With HSE06 hybrid DFT, we obtain for Na6H(CN2)2F (space group P-3m1) (remark: without LO-TO splitting) a highest Γ-point phonon frequency of 2099 1/cm.
Calculations on alpha-zirconium with DFT (PBEsol) (remark: without LO-TO splitting) yield a highest Γ-point phonon frequency of 162 1/cm.
With DFT (PBEsol), we obtain for RhMo3 (space group P-6m2, #187) (remark: without LO-TO splitting) a highest Γ-point phonon frequency of 239 1/cm.
Calculations on B2 AlIr (space group Pm-3m, #221) with DFT-LDA (remark: without LO-TO splitting) yield a highest Γ-point phonon frequency of 296 1/cm.